First-principles data

[r²SCAN] Pb4SnS3Se2 in Imm2: distance from selenium to the furthest atom in its first coordination sphere = 3.085 Å